DFT results

## Hg$_2$SnSiP$_4$ (space group Aem2)
DFT-PBEsol results
configurational energy (I$\bar{4}$ ordering taken as zero): 23.17 meV/atom